r2SCAN run on ordered Ga0.375Al0.625As [Cm], +1.5% uniaxial strain along [001] finished: longest center-to-vertex distance in the Al coordination polyhedron = 2.474 Å